Calculated properties

vdW-DF-C09 predicts that an ultrathin sheet of WMoO6 in Pm, monoclinic (1 layer) has a cleavage energy of 0.56 J/m2.
SevenNet-0+D3(BJ) (machine-learned potential) gives a sheet of Hf3S5Se in Cm (1 layer) a cleavage energy of 0.42 J/m2.